Computed values

Cd4TeSe3 in P-43m; r²SCAN+rVV10; theoretical density: 5.66 g/cm^3; formation energy with respect to competing phases: 11 meV atom⁻¹; atomisation energy per atom: 2.65 eV atom⁻¹
TaFeB2 in Pnma; r2SCAN; electronic density of states N(EF) with SO coupling: 0.19 per eV per atom; cohesive energy per atom with spin-orbit coupling (SOC): 6.72 eV atom⁻¹
Y3BiO6 in Cmc21; r²SCAN + SOC; intrinsic Seebeck coefficient at 900 K: -556 uV/K
CoZrO3 in R-3; r2SCAN; heat of formation: -2.58 eV atom⁻¹
K2NaRhH6 in P-3m1, Ca substituting for K, 1 in 12; HSE06 (remark: doubtful); net spin magnetization integrated over the cell: 0.500 μB; highest spin moment of any atom: 0.043 μB
Sr2Cu2ZrS5 in C2/m, (010) surface, ending in Sr2Cu2ZrS5 over Sr2Cu2ZrS5; r2SCAN; surface LUMO depth below the bulk conduction band minimum: 0.15 eV; average surface stress (fxx + fyy)/2 (positive in tension): 0.1 N/m
Imma Zn2SnO4(001) [spinel (100)] on Pm-3m BaSnO3(110), fit 2; r²SCAN+rVV10; work of interfacial separation: 1.45 J m⁻²; minimum distance across the interface d_min: 2.06 Å; interfacial dipole: 0.0536 eV
BaNbF7 in Pa-3; r2SCAN; heat of formation: -3.75 eV atom⁻¹
Zr4AlN2 in Cmcm, (130) face; r2SCAN; adsorption energy of intact H2O (r²SCAN): -0.90 eV
TaVGe in Imma; N12; heat of formation: -0.37 eV atom⁻¹
WMo3S4Se4 in P-6m2; TM; calculated largest gap near EF: 0.656 eV; calculated energy gap between occupied and unoccupied states: 0.656 eV
strontium dichromate in P42/nmc; r2SCAN; electron band mass: 11.00 m₀
Bi on GaP(001); r²SCAN with HSE06 band edges (remark: this method failed a lab check: a barrier's change between two contacts on one III–V crystal; this method failed a lab check: a barrier's change between two nitrides or other such compounds on Si or Ge); n-type barrier height: 1.15 eV; p-type barrier height: 1.08 eV
CdS(110) [F-43m] deposited on Rh2S3(100) [Pbcn]; r²SCAN+rVV10; work of interfacial separation: 0.859 J m⁻²; minimum distance across the interface d_min: 2.47 Å; interfacial dipole: 0.213 eV
Hf3Ge in P42/n, absolute temperature 600 K; r2SCAN (remark: metallic, and in good metals electrons carry most of the heat; the lattice part leaves out scattering by electrons, so may be too high); phonon thermal conductivity in the a direction inside one 100 nm grain: 0.92 W/(m·K); b-axis lattice thermal conductivity of a single 100 nm grain: 0.92 W/(m·K); lattice thermal conductivity along the c axis within a single 100 nm grain: 1.3 W/(m·K)
Cd3HgSSeTe2 in Amm2; SCAN (remark: doubtful: it includes the strain energy of another functional's geometry); mixing energy relative to Hg4SSeTe2 and Cd4SSeTe2 in the Amm2 structure: 8.016 meV atom⁻¹
clinopyroxene CaCoGe2O6, absolute temperature 600 K; r²SCAN+U; phonon thermal conductivity: 2.9 W/(m·K); isotope-pure lattice thermal conductivity (LTC): 2.9 W/(m·K); κL at 100 nm grain size: 2.5 W/(m·K); lattice heat diffusivity: 0.90 mm²/s; isochoric volumetric heat capacity: 3.17 MJ/(m³ K); heat-capacity-weighted phonon–phonon linewidth in per cent of frequency: 4.4
LuCu6Ta7O22 in P2/c, (10-1) face; r²SCAN+U (remark: may be polar); surface energy per unit area: 1.23 J m⁻²
KTa(AsO4)2 in C2/m; r2SCAN; mean K Bader volume: 21.0 Å³; mean Ta Bader volume: 8.9 Å³; mean As Bader volume: 8.2 Å³; mean O Bader volume: 17.1 Å³
Tl2Ti2O5 in C2/m; r2SCAN; closest Ti–O contact distance: 1.75 Å; closest Tl–O contact distance: 2.67 Å
K2GeCl6 in I4/m, +4.5% shear strain between [100] and [001]; HISS+SOC; calculated bandgap: 3.96 eV
amorphous Sn65In28Ga7 oxide; r²SCAN+rVV10 (remark: a learned potential made the glass; this method failed its lab check; its conductivities tend to be low); vibrational thermal conductivity at 600 K in the Allen–Feldman model: 0.932 W/(m·K)
LiPa9O20 in P-1; r2SCAN; bulk resistivity times mean free path along the axis where the product is largest: 122 ×10⁻¹⁶ Ω m²; charge-current spin polarization Pj: 100 %
CuGa3P2Se2 in P-4m2; r²SCAN + SOC (remark: The undoped crystal's own electrons and holes change the coefficient by 10 μV/K or more up to 10¹⁹ per cm³ at 900 K, and the second set's often at heavier doping and lower temperature too. Those values hang on the gap, and on giving electrons and holes the same relaxation time. r2SCAN usually makes a gap too narrow. HSE06 gives these bands a gap of 1.53 eV); undoped electrical conductivity over relaxation time along the a axis at 600 K: 0.0022 ×10¹⁸ per Ω m s; undoped electrical conductivity over relaxation time along the a axis at 900 K: 0.070 ×10¹⁸ per Ω m s; conductivity-to-relaxation-time ratio (undoped, c direction, 600 K): 0.0016 ×10¹⁸ per Ω m s; conductivity-to-relaxation-time ratio (undoped, c direction, 900 K): 0.045 ×10¹⁸ per Ω m s